Calculated properties

ordered Hf$_{0.5}$Zr$_{0.5}$O$_{2}$ [Pc, #7], nitrogen interstitial migration, ordered ferroelectric, -3 charge state by HSE06 hybrid DFT → migration barrier height along [1 0 0] 1.30 eV
monoclinic HfSe$_{3}$(001) on a monoclinic LaTaO$_{4}$(001) substrate by r2SCAN+rVV10 → separation work 0.37 J m⁻², shortest distance across the interface 3.29 Å, interface dipole 0.00 eV
wurtzite-stannite Cu$_{2}$CdGeS$_{4}$ by AMSET without the carriers' screening of phonons (r2SCAN's bands fitted to HSE06's, with spin-orbit coupling) → POP share of the total electron scattering rate at 600 K (pure crystal) 93 %, n-type power factor anisotropy at 600 K (AMSET, best-axis peak over worst-axis value at the same doping) 1.2, peak n-type thermoelectric power factor S²σ at 600 K along the most favorable axis, from AMSET 6.4 μW/(cm K²), electrical conductivity at an electron concentration of 10¹⁹ cm⁻³ and 600 K (AMSET) 158 S/cm, electron mobility at n = 10¹⁹ cm⁻³ and 600 K (AMSET) 98 cm²/Vs
MoCrP [Pnma] by r2SCAN + SOC → MCA constant 1.46 MJ/m³, E$_{MAE}$ 0.35 meV per magnetic atom
orthorhombic Cs$_{2}$HgSe$_{2}$ [Pbam, #55] by r2SCAN+rVV10 → crystallographic density D$_{x}$ 5.19 g cm⁻³, formation energy ΔE$_{cp}$ relative to the most competing phases -37 meV atom⁻¹, cohesive energy 2.59 eV/atom
C26H16N8O2 [P-1] by r2SCAN+rVV10 → hole effective mass m$_{h}$* at 18° from the b* axis 25 mₑ, m*$_{h}$ (13° off [10$\bar{1}$]) 38 mₑ
orthorhombic CoGa$_{2}$O$_{4}$ [Imma, #74] by r2SCAN+U → ratio of bulk to shear moduli (K/G) 2.35, longitudinal sound velocity 7.28 km/s, transverse speed of sound 3.79 km/s, average sound velocity 4.24 km/s, Debye temperature θ$_{D}$ 581 K, κ$_{L}$,min 1.8 W m⁻¹ K⁻¹
triclinic C$_{4}$H$_{10}$I$_{3}$NZr [P$\bar{1}$, #2] by r2SCAN+rVV10 → m$_{e}$* at 3° from a 3.5 mₑ, electron effective mass m* along a direction tilted 5° from the reciprocal axis b* 7.7 mₑ